Simulation summary

DFT-r2SCAN gives YNi2Si2 (I4/mmm) a calculated density of 5.89 g/cm3, a cohesive energy of 5.43 eV/atom and a N(EF) of 0.58 per eV per atom. r²SCAN+U predicts that CaVO2 (R-3m) has a max. atomic moment of 2.20 μ_B, a μ0M of 0.00 T and a min(E_non-FM) − EFM of -129 meV per magnetic atom. r²SCAN+rVV10 predicts that InSbSe (P3m1) has a volume of 31.5 Å3/atom. r²SCAN+U predicts that MnPdF4 (Cmmm) has a μ0M of 0.43 T. DFT-PBE predicts that TiTaCu2 (P4/mmm) (remark: doubtful: it includes the strain energy of another functional's geometry) has an E_f of 0.08 eV/atom. PBEsol with the coupling to phonons predicts that Sc3BN (I4mm) has a γ of 15.68 mJ/(mol K²). r²SCAN+D4 predicts that MoONCl (P21/m) has an average electron effective mass of 1.21 mₑ. r²SCAN+rVV10 predicts that TaPdTe5 (Cmcm) has a net magnetization of 0.00 μ_B/atom. DFT-r2SCAN predicts that TiSiC2 (P-4m2) has an average electron effective mass of 0.52 mₑ. r²SCAN+U predicts that Sr2CoFeO6 (I4/mmm) has a calculated bandgap of 0.00 eV. DFT-r2SCAN predicts that ScAlCO (P-3m1) (remark: without LO-TO splitting) has a maximum zone-center phonon frequency (no LO-TO splitting) of 741 cm⁻¹. DFT-r2SCAN predicts that Li4Co3H12 (Im-3m) has a calculated density of 2.82 g/cm3, an E_hull (compound itself excluded from the hull) of 37 meV atom⁻¹, a cohesive energy of 2.76 eV/atom and a N(EF) of 0.04 per eV per atom.